DFT results

compound & symmetry & theory & volume [Å³/atom] \\
\hline
half-Heusler HfIrSb & - & HSE06 & 20.5 \\
tetragonal Ca$_{4}$In$_{2}$N (calcium indium nitride) & #141 & r2SCAN & 24.9 \\